DFT results

| formula | space group | case | method | remark | result |
|---|---|---|---|---|---|
| Ni2ZrCaAs2 | P63/mmc, No. 194 | - | DFT-r2SCAN | - | λe-ph 0.40; proportion of the total e-ph coupling strength λ carried by the three lowest-lying branches 21 %; critical temperature for superconductivity 0.21 K; Tc (anisotropic) 0.29 K; critical temperature Tc estimated with McMillan's equation 0.24 K; Allen–Dynes Tc 0.25 K |
| C6H2Br2N2O | P212121 | - | DFT-HSE06 | - | theoretical energy band gap 2.72 eV |
| ScCs2Te3O12 | R-3m, No. 166 | - | DFT-r2SCAN | - | mean net atomic charge of Cs from Bader analysis 0.91 e; mean net atomic charge of Sc from Bader analysis 2.17 e; mean net atomic charge of Te from Bader analysis 3.50 e; mean net atomic charge of O from Bader analysis -1.21 e |
| Mg2Lu Laves phase | - | - | DFT-r2SCAN | - | color coordinate L* 76; colour parameter a* 6; CIE b* -9; metric chroma C*ab 11 |
| SnRh2Sr2 | C2/c, No. 15 | - | DFT-r2SCAN | - | shortest Rh–Rh bond length 2.62 Å; nearest-neighbour bond length d(Rh–Sn) 2.70 Å; nearest-neighbour bond length d(Sr–Rh) 3.16 Å |
| Os3WSc2 (10-13) | P63/mmc, No. 194 | - | DFT (LDA) | - | surface formation energy 2.78 J/m2 |
| ordered Mg0.25Cd0.5Zn0.25Se | Pm, No. 6 | at 2 GPa | GW (G₀W₀@r2SCAN) | - | theoretical energy band gap 2.42 eV |
| SnSeTe | P-3m1, No. 164 | on the lattice of TiSeTe | rVV10 | without LO-TO splitting | top zone-centre optical mode 226 cm⁻¹ |